{"compound": "YAgSSe", "space_group": "P2₁", "system": "under 4 GPa", "method": "DFT-HSE06", "calculated smallest direct gap [eV]": 1.895}
{"compound": "YInSe₂", "space_group": "R3m", "method": "r2SCAN+rVV10", "gap slope with pressure [meV/GPa]": -134, "calculated gap slope with log volume [eV]": 5.52, "calculated least direct gap slope with log volume [eV]": 4.68, "hydrostatic bulk modulus [GPa]": 41.2}
{"compound": "tetragonal MoSi₂(110) on antifluorite K₂S(111)", "method": "r2SCAN+rVV10", "shortest distance across [Å]": 3.19, "interface dipole [eV]": 1.60}
{"compound": "Y₂Mg₂Ru", "space_group": "I4/mmm", "method": "DFT-r2SCAN", "superconducting temperature at other mu star (0.10) [K]": 0.00, "superconducting temperature at other mu star (0.16) [K]": 0.00}